DFT results

Formula  Space group  Functional  Modulus of rigidity (G) [GPa]  Tensile modulus [GPa]  Poisson's ratio ν  Density [g cm⁻³]  Bulk modulus of elasticity [GPa]  Elastic anisotropy index Aᵁ
La2MnIr4As3  P-4m2  r2SCAN  68.7  181  0.31  11.9  162  0.04